With r²SCAN+rVV10, we obtain for SrTeSe2 (Pm) an energy above hull of 94 meV/atom, a cohesive energy of 3.59 eV/atom, a states at Fermi level of 0.19 per eV per atom, an unenhanced Sommerfeld coefficient of 1.84 mJ/(mol K²), a density of 5.29 g/cm³ and a formation energy with spin-orbit coupling of -1.123 eV/atom.
With r²SCAN, we obtain for LaZnGeO (P4/nmm) an energy above hull of 35 meV/atom, a cohesive energy of 4.78 eV/atom, a states at Fermi level of 0.31 per eV per atom, an unenhanced Sommerfeld coefficient of 2.88 mJ/(mol K²) and a density of 6.35 g/cm³.
With r²SCAN+rVV10, we obtain for rhombohedral BiIn<sub>4</sub>SnSe<sub>8</sub> (R3m) an energy above hull of 93 meV/atom, a cohesive energy of 3.24 eV/atom, a states at Fermi level of 0.18 per eV per atom, an unenhanced Sommerfeld coefficient of 5.9 mJ/(mol K²), a density of 5.83 g/cm³ and a formation energy with spin-orbit coupling of -0.491 eV/atom.
With r²SCAN, we obtain for tetragonal PdAu<sub>6</sub>Ga (I4/mmm) an energy above hull of 51 meV/atom, a cohesive energy of 3.55 eV/atom, a states at Fermi level of 0.28 per eV per atom, an unenhanced Sommerfeld coefficient of 5.28 mJ/(mol K²), a density of 16.66 g/cm³ and a formation energy with spin-orbit coupling of -0.117 eV/atom.
With r²SCAN, we obtain for FeIr2Al4 (R-3m) an energy above hull of 23 meV/atom, a cohesive energy of 5.50 eV/atom, a states at Fermi level of 0.35 per eV per atom, an unenhanced Sommerfeld coefficient of 5.74 mJ/(mol K²), a density of 8.89 g/cm³ and a formation energy with spin-orbit coupling of -0.733 eV/atom.
With r²SCAN, we obtain for orthorhombic TiTa<sub>5</sub> (Cmmm) an energy above hull of 44 meV/atom, a cohesive energy of 7.37 eV/atom, a states at Fermi level of 1.30 per eV per atom, an unenhanced Sommerfeld coefficient of 18.42 mJ/(mol K²), a density of 14.72 g/cm³ and a formation energy with spin-orbit coupling of 0.032 eV/atom.
Calculations on tetragonal La<sub>9</sub>InAl<sub>2</sub> (P4/mmm) with r²SCAN yield an energy above hull of 29 meV/atom, a cohesive energy of 4.02 eV/atom, a states at Fermi level of 1.41 per eV per atom, an unenhanced Sommerfeld coefficient of 39.8 mJ/(mol K²) and a density of 6.21 g/cm³.
With r²SCAN, we obtain for tetragonal YScAu<sub>2</sub> (P4/mmm) an energy above hull of 28 meV/atom, a cohesive energy of 4.63 eV/atom, a states at Fermi level of 0.60 per eV per atom, an unenhanced Sommerfeld coefficient of 5.64 mJ/(mol K²), a density of 10.37 g/cm³ and a formation energy with spin-orbit coupling of -0.915 eV/atom.
With r²SCAN, we obtain for SrCa3Au4 (P4/mmm) an energy above hull of 54 meV/atom, a cohesive energy of 3.51 eV/atom, a states at Fermi level of 0.67 per eV per atom, an unenhanced Sommerfeld coefficient of 12.72 mJ/(mol K²), a density of 8.43 g/cm³ and a formation energy with spin-orbit coupling of -0.792 eV/atom.
Calculations on Cu2TaF8 (P-3m1) with r²SCAN yield an energy above hull of 131 meV/atom, a cohesive energy of 4.60 eV/atom, a states at Fermi level of 0.15 per eV per atom, an unenhanced Sommerfeld coefficient of 3.8 mJ/(mol K²), a density of 5.28 g/cm³ and a formation energy with spin-orbit coupling of -2.523 eV/atom.
Calculations on monoclinic La<sub>3</sub>Pd<sub>4</sub>Zn<sub>7</sub> (C2/m) with r²SCAN yield an energy above hull of 19 meV/atom, a cohesive energy of 3.36 eV/atom, a states at Fermi level of 0.52 per eV per atom, an unenhanced Sommerfeld coefficient of 17.2 mJ/(mol K²) and a density of 8.06 g/cm³.
Calculations on PuWC2 (Pnma) with r²SCAN yield an energy above hull of 0.0 meV/atom, a cohesive energy of 6.90 eV/atom, a states at Fermi level of 0.20 per eV per atom, an unenhanced Sommerfeld coefficient of 1.92 mJ/(mol K²), a density of 14.37 g/cm³ and a formation energy with spin-orbit coupling of -0.325 eV/atom.
With r²SCAN, we obtain for TiRhIr2Al4 (R-3m) an energy above hull of 94 meV/atom, a cohesive energy of 5.75 eV/atom, a states at Fermi level of 0.41 per eV per atom, an unenhanced Sommerfeld coefficient of 7.76 mJ/(mol K²), a density of 9.58 g/cm³ and a formation energy with spin-orbit coupling of -0.901 eV/atom.
With r²SCAN+rVV10, we obtain for Rb2PaI8 (C2/m) an energy above hull of 84 meV/atom, a cohesive energy of 2.95 eV/atom, a states at Fermi level of 0.31 per eV per atom, an unenhanced Sommerfeld coefficient of 8.0 mJ/(mol K²), a density of 4.13 g/cm³ and a formation energy with spin-orbit coupling of -1.124 eV/atom.
With r²SCAN, we obtain for Sc2CoRh (P4/mmm) an energy above hull of 0.0 meV/atom, a cohesive energy of 5.25 eV/atom, a states at Fermi level of 0.32 per eV per atom, an unenhanced Sommerfeld coefficient of 3.00 mJ/(mol K²) and a density of 6.52 g/cm³.
Calculations on orthorhombic VPd<sub>5</sub>Pt<sub>6</sub> (Immm) with r²SCAN yield an energy above hull of 7 meV/atom, a cohesive energy of 5.15 eV/atom, a states at Fermi level of 1.22 per eV per atom, an unenhanced Sommerfeld coefficient of 34.4 mJ/(mol K²), a density of 16.33 g/cm³ and a formation energy with spin-orbit coupling of -0.210 eV/atom.
Calculations on trigonal Eu<sub>2</sub>Zn<sub>2</sub>O<sub>2</sub>SeS (P3m1) with r²SCAN yield an energy above hull of 27 meV/atom, a cohesive energy of 4.33 eV/atom, a states at Fermi level of 0.19 per eV per atom, an unenhanced Sommerfeld coefficient of 3.52 mJ/(mol K²) and a density of 6.20 g/cm³.
With r²SCAN, we obtain for Ag5SbS6 (C2/m) an energy above hull of 38 meV/atom, a cohesive energy of 3.01 eV/atom, a states at Fermi level of 0.44 per eV per atom, an unenhanced Sommerfeld coefficient of 12.5 mJ/(mol K²), a density of 6.09 g/cm³ and a formation energy with spin-orbit coupling of -0.123 eV/atom.
Calculations on monoclinic BiCu<sub>2</sub>Te<sub>3</sub> (Cc) with r²SCAN+rVV10 yield an energy above hull of 102 meV/atom, a cohesive energy of 3.11 eV/atom, a states at Fermi level of 0.58 per eV per atom, an unenhanced Sommerfeld coefficient of 8.22 mJ/(mol K²), a density of 6.88 g/cm³ and a formation energy with spin-orbit coupling of -0.038 eV/atom.
Calculations on hexagonal V<sub>4</sub>SnC<sub>2</sub>Sb (P-6m2) with r²SCAN yield an energy above hull of 90 meV/atom, a cohesive energy of 5.33 eV/atom, a states at Fermi level of 0.62 per eV per atom, an unenhanced Sommerfeld coefficient of 11.76 mJ/(mol K²), a density of 7.15 g/cm³ and a formation energy with spin-orbit coupling of -0.366 eV/atom.
With r²SCAN, we obtain for CaAgAl4 (Cmcm) an energy above hull of 68 meV/atom, a cohesive energy of 3.41 eV/atom, a states at Fermi level of 0.22 per eV per atom, an unenhanced Sommerfeld coefficient of 3.12 mJ/(mol K²) and a density of 3.66 g/cm³.
With r²SCAN, we obtain for tetragonal Sr<sub>2</sub>YAg<sub>2</sub> (P4/mbm) an energy above hull of 93 meV/atom, a cohesive energy of 2.84 eV/atom, a states at Fermi level of 0.67 per eV per atom, an unenhanced Sommerfeld coefficient of 7.85 mJ/(mol K²) and a density of 5.07 g/cm³.
Calculations on Au8Sn3 (C2/m) with r²SCAN yield an energy above hull of 53 meV/atom, a cohesive energy of 3.40 eV/atom, a states at Fermi level of 0.28 per eV per atom, an unenhanced Sommerfeld coefficient of 7.2 mJ/(mol K²), a density of 14.41 g/cm³ and a formation energy with spin-orbit coupling of -0.011 eV/atom.
Calculations on hexagonal Sc<sub>3</sub>Ni<sub>2</sub>PdSn<sub>3</sub> (P-62m) with r²SCAN yield an energy above hull of 45 meV/atom, a cohesive energy of 4.61 eV/atom, a states at Fermi level of 0.34 per eV per atom, an unenhanced Sommerfeld coefficient of 7.11 mJ/(mol K²), a density of 7.20 g/cm³ and a formation energy with spin-orbit coupling of -0.690 eV/atom.
With r²SCAN, we obtain for monoclinic La<sub>6</sub>Zn<sub>3</sub>Al (P2<sub>1</sub>/m) an energy above hull of 33 meV/atom, a cohesive energy of 3.43 eV/atom, a states at Fermi level of 0.84 per eV per atom, an unenhanced Sommerfeld coefficient of 19.7 mJ/(mol K²) and a density of 6.18 g/cm³.
Calculations on tetragonal CaPtGe<sub>2</sub>Si (I4mm) with r²SCAN yield an energy above hull of 77 meV/atom, a cohesive energy of 4.65 eV/atom, a states at Fermi level of 0.30 per eV per atom, an unenhanced Sommerfeld coefficient of 3.50 mJ/(mol K²), a density of 7.15 g/cm³ and a formation energy with spin-orbit coupling of -0.608 eV/atom.
With r²SCAN, we obtain for orthorhombic Ca<sub>3</sub>GaAlSn<sub>2</sub> (Imm2) an energy above hull of 5 meV/atom, a cohesive energy of 3.37 eV/atom, a states at Fermi level of 0.26 per eV per atom, an unenhanced Sommerfeld coefficient of 4.27 mJ/(mol K²), a density of 3.89 g/cm³ and a formation energy with spin-orbit coupling of -0.631 eV/atom.
Calculations on Sc4Ru7Ge6 (Im-3m) with r²SCAN yield an energy above hull of 12 meV/atom, a cohesive energy of 5.56 eV/atom, a states at Fermi level of 0.67 per eV per atom, an unenhanced Sommerfeld coefficient of 26.7 mJ/(mol K²) and a density of 8.24 g/cm³.
With r²SCAN, we obtain for tetragonal ScZr<sub>2</sub>Zn<sub>5</sub> (I4/mmm) an energy above hull of 64 meV/atom, a cohesive energy of 3.16 eV/atom, a states at Fermi level of 0.46 per eV per atom, an unenhanced Sommerfeld coefficient of 8.64 mJ/(mol K²) and a density of 6.76 g/cm³.
Calculations on orthorhombic NbNiRhIr (Pmmm) with r²SCAN yield an energy above hull of 27 meV/atom, a cohesive energy of 6.41 eV/atom, a states at Fermi level of 0.38 per eV per atom, an unenhanced Sommerfeld coefficient of 3.60 mJ/(mol K²), a density of 13.33 g/cm³ and a formation energy with spin-orbit coupling of -0.497 eV/atom.
Calculations on SrY3Pt8 (P3m1) with r²SCAN yield an energy above hull of 110 meV/atom, a cohesive energy of 6.01 eV/atom, a states at Fermi level of 0.57 per eV per atom, an unenhanced Sommerfeld coefficient of 16.1 mJ/(mol K²), a density of 13.92 g/cm³ and a formation energy with spin-orbit coupling of -1.020 eV/atom.
With r²SCAN, we obtain for Y5ScAs6 (C2/m) an energy above hull of 15 meV/atom, a cohesive energy of 5.25 eV/atom, a states at Fermi level of 0.08 per eV per atom, an unenhanced Sommerfeld coefficient of 2.3 mJ/(mol K²) and a density of 5.41 g/cm³.